Computed values

Formula & Space group & Case & Functional & Remark & Result \\
\hline
CuGaSiSe4(110) & I-4 & terminated by SiSe2 over CuGaSe2, from the bulk band edges & hybrid DFT (HSE06) & - & surface ionization energy 6.3 eV \\
scandium orthoarsenate(001) & I4_1/a & - & r²SCAN+rVV10 & - & surface ionization energy 8.1 eV \\
strontium gallate(100) & P2_1/c & terminated by half a layer of O over half a layer of Sr, half a layer of O and O, from the bulk band edges & hybrid DFT (HSE06) & - & surface ionization energy 6.8 eV \\
caesium hydrogen sulfate(100) & P2_1/c & terminated by O over H, from the bulk band edges & DFT (r2SCAN) & - & surface ionization energy 7.4 eV \\
CdZn3S2Se2(010) & Cm & 7.9 Å thick & hybrid DFT (HSE06) & - & surface ionization energy 6.5 eV \\
RhTeCl & C2/m & atomically thin sheet, 2-layer stack & DFT (LDA) & - & surface ionization energy 5.5 eV \\
HoTiO3Cl(001) & C2/m & - & r²SCAN+rVV10 & 4f levels left out & surface ionization energy 7.8 eV \\
SnPbSe2 & - & sheet & PBEsol+D3(BJ) & doubtful & ionization energy 5.5 eV \\
Na3MgHP2O8 & P-1 & (010) surface, ending in half a plane of NaMg over 2 O, from the bulk band edges & hybrid DFT (HSE06) & - & surface ionization energy 6.9 eV \\
GaS2 & P-1 & (10-1) surface, ending in S over Ga, from the bulk band edges & r²SCAN+rVV10 & - & surface ionization energy 6.0 eV \\
orthorhombic CsCaI3 & Pnma & (010) surface, ending in I over Ca, from the bulk band edges & hybrid DFT (HSE06) & - & surface ionization energy 6.8 eV \\
K2SmP2S7(001) & C2 & terminated by K over S, from the bulk band edges & r²SCAN+rVV10 & 4f levels left out & surface ionization energy 5.0 eV \\
YBiO2I2 & - & Se substituting for I (next to 1 Bi, 4 I, 4 O and 4 Y) in a sheet, 1 in 8 & hybrid DFT (HSE06) & doubtful & ionization energy 6.8 eV \\
silver(I) phosphate(001) & C2/c & terminated by half a layer of Ag over Ag and O, from the bulk band edges & hybrid DFT (HSE06) & - & surface ionization energy 6.1 eV \\
Mg2NBr(0001) & R-3m & - & DFT (r2SCAN) & - & surface ionization energy 6.1 eV \\
AgFeV2O7 & P-1 & (100) surface, ending in O over O and AgFe, from the bulk band edges & hybrid DFT (HSE06) & - & surface ionization energy 7.7 eV \\
Ba2TeSe5(110) & Cm & terminated by Se over BaSe2, from the bulk band edges & hybrid DFT (HSE06) & - & surface ionization energy 5.2 eV \\
Ba(ClO4)2·3H2O(0001) & P6_3/m & terminated by O over 3 O, from the bulk band edges & hybrid DFT (HSE06) & - & surface ionization energy 9.1 eV \\
IrSiSe(010) & P2_1/c & terminated by Si over Se, from the bulk band edges & hybrid DFT (HSE06) & - & surface ionization energy 6.0 eV \\
cobalt(II) fluorosulfate & P-3 & atomically thin sheet, layer count 1 & HISS & - & surface ionization energy 9.1 eV \\
HgCd2SeS2 & Cmc21 & (100) surface, ending in HgSe over CdS, from the bulk band edges & r²SCAN+rVV10 & - & surface ionization energy 6.0 eV \\
C24H24Cl6Cu2N4O8(001) & P-1 & terminated by Cl (out of CCl) over Cl, C, 2 H, Cl (out of CCl), H, C (out of CH), OH, C, CuO2H2 (out of CuO2H3) and O, from the bulk band edges & hybrid DFT (HSE06) & - & surface ionization energy 7.6 eV \\
MgVF6(011) & P-1 & terminated by F over 2 F, from the bulk band edges & hybrid DFT (HSE06) & - & surface ionization energy 9.5 eV \\
Sr2SnS4(010) & Ama2 & terminated by half a layer of Sr over S, from the bulk band edges & hybrid DFT (HSE06) & - & surface ionization energy 5.3 eV \\